At the PBEsol+DMFT level, Pt4CoAl5 [P4/mmm] shows an electronic specific heat coefficient Cel/T of 13.03 mJ/(mol K²).

At the r2SCAN+rVV10 level, Ba1 Se3 Y2 [P-3m1, no. 164] shows an energy above the ground-state hull of 10 meV atom⁻¹, a cohesive energy Ec of 5.32 eV/atom, a total DOS at the Fermi energy of 0.39 per eV per atom, a γ_bare of 5.52 mJ/(mol K²) and a ρ_calc of 5.69 g/cm^3.

At the PBEsol+DMFT level, Ba1 Nb1 O6 Pb1 Ta1 [I4/mmm, no. 139] shows an electronic specific heat coefficient Cel/T of 11.44 mJ/(mol K²).

At the r2SCAN+rVV10 level, La0.88Ti0.12O1.56 glass (remark: a learned potential made the glass) shows a vibrational entropy (300 K) of 3.13 k_B per atom and a phonon zero-point energy of 50.9 meV atom⁻¹.

According to r²SCAN, Ce2Sc3Si4 [Pnma] has an energy above the ground-state hull of 0.0 meV atom⁻¹, a cohesive energy Ec of 5.13 eV/atom, a total DOS at the Fermi energy of 0.94 per eV per atom, a γ_bare of 19.89 mJ/(mol K²) and a ρ_calc of 4.55 g/cm^3.

At the PBEsol+DMFT level, Ir1 Sr1 Ti1(100) [P4/nmm, no. 129] (4.3 Å thick film) shows an electronic specific heat coefficient Cel/T of 8.028 mJ/(mol K²).

At the r²SCAN level, WCrPt6 [P4/mmm] shows an energy above the ground-state hull of 34 meV atom⁻¹, a cohesive energy Ec of 5.99 eV/atom, a total DOS at the Fermi energy of 0.62 per eV per atom, a γ_bare of 11.68 mJ/(mol K²), a ρ_calc of 19.27 g/cm^3 and a formation energy with SOC of -0.274 eV/atom.

At the r²SCAN level, K2ZnH4 [Pnma] shows an isochoric molar heat capacity at 50 K of 38.5 J/(mol K), an isochoric molar heat capacity at 100 K of 66.5 J/(mol K), an isochoric molar heat capacity at 200 K of 93.1 J/(mol K), an isochoric molar heat capacity at 298 K of 111.3 J/(mol K), an isochoric molar heat capacity at 600 K of 142.8 J/(mol K) and an isochoric molar heat capacity at 1000 K of 159.6 J/(mol K).

At the r²SCAN level, Ag1 Au1 Ca4 N1 [Cmcm, no. 63] shows an energy above the ground-state hull of 58 meV atom⁻¹, a cohesive energy Ec of 3.43 eV/atom, a total DOS at the Fermi energy of 0.31 per eV per atom, a γ_bare of 5.18 mJ/(mol K²), a ρ_calc of 4.62 g/cm^3 and a formation energy with SOC of -0.662 eV/atom.

At the r2SCAN+rVV10 level, Sm1 Te2 Tl1 [R-3m, no. 166] shows a vibrational contribution to the entropy at 50 K of 47.2 J/(mol K), a vibrational contribution to the entropy at 100 K of 100.8 J/(mol K), a vibrational contribution to the entropy at 200 K of 165.6 J/(mol K), a vibrational contribution to the entropy at 298 K of 204.4 J/(mol K), a vibrational contribution to the entropy at 600 K of 273.6 J/(mol K) and a vibrational contribution to the entropy at 1000 K of 324.4 J/(mol K).

At the r²SCAN level, γ''-NbNi3 shows an energy above the ground-state hull of 7 meV atom⁻¹, a cohesive energy Ec of 5.37 eV/atom, a total DOS at the Fermi energy of 0.38 per eV per atom, a γ_bare of 3.60 mJ/(mol K²) and a ρ_calc of 9.26 g/cm^3.

At the PET-OMAD-S (machine-learned potential) level, Ir [R-3m, no. 166] shows a lowest zone-center optical phonon frequency (negative if imaginary) of 111.2 1/cm, an average linear thermal expansion coefficient at 300 K of 7.735 10⁻⁶/K, an in-plane (⊥ c) coefficient of linear thermal expansion at 300 K of 8.054 10⁻⁶/K, a linear thermal expansivity along c at 300 K of 7.097 10⁻⁶/K, a thermodynamic Grüneisen parameter γth at 300 K of 3.036 and a Cp at 300 K of 24.41 J/(mol K). Experimentally, Ir (Fm-3m) has a linear thermal expansion coefficient of 6.5 10⁻⁶/K (273 to 373 K), a linear thermal expansion coefficient of 6.6 10⁻⁶/K (polycrystal, 291 to 373 K), a linear thermal expansion coefficient of 6.58 10⁻⁶/K (273 to 373 K, soft), a Grüneisen parameter of 2.39 and a heat capacity of 25.8 J/(mol K) (273 to 373 K).